Calculations on CdGaPSe (R3m, No. 160) with vdW-DF2 yield a K$_0$ of 45 GPa.
With DFT (r2SCAN), we obtain for Ba2Pt6AlSi (R-3m) a K$_0$ of 117 GPa.
Calculations on MgHg$_2$SSe$_2$ (Cmc2$_1$, No. 36) with PET-MAD-S 1.6 (machine-learned potential) yield a K$_0$ of 49 GPa.
With r2SCAN+rVV10, we obtain for Y₂AuTe (Cmcm) a K$_0$ of 75 GPa.
With DFT (r2SCAN), we obtain for ZnMnCr4S8 (F-43m) a K$_0$ of 91 GPa.
With PET-OMat-S (machine-learned potential), we obtain for ScPdCu$_2$Ni$_2$ (Imm2, No. 44) a K$_0$ of 148 GPa.
Calculations on half-Heusler TbNiSb (F-43m) with DFT (r2SCAN) yield a K$_0$ of 99 GPa.
With r2SCAN+rVV10, we obtain for ordered AlSb$_{0.75}$As$_{0.25}$ (P$\bar{4}$3m, No. 215) a K$_0$ of 61 GPa.
With DFT (r2SCAN), we obtain for In$_2$BP$_3$O$_{12}$ (P6$_3$/m, No. 176) a K$_0$ of 67 GPa.
With r2SCAN+rVV10, we obtain for Tl$_2$Hg$_5$Te$_8$ (I$\bar{4}$m2, No. 119) a K$_0$ of 33 GPa.
With r2SCAN+rVV10, we obtain for ScPtGe (Pnma, No. 62) a K$_0$ of 152 GPa.
Calculations on Co$_4$Ni$_8$Pt (C2/m, No. 12) with DFT (r2SCAN) yield a K$_0$ of 218 GPa.
Calculations on thortveitite-type Mn$_2$P$_2$O$_7$ with r2SCAN+U yield a K$_0$ of 126 GPa.
With r2SCAN+rVV10, we obtain for C$_4$H$_4$CuIN$_2$S (P$\bar{1}$, No. 2) a K$_0$ of 18 GPa.
Calculations on La2YIn3Te6 (C2/m) with r2SCAN+rVV10 yield a K$_0$ of 31 GPa.
With PET-MAD-S 1.6 (machine-learned potential), we obtain for ordered Cs$_{0.5}$Rb$_{0.5}$H (P4/mmm, No. 123) a K$_0$ of 15 GPa.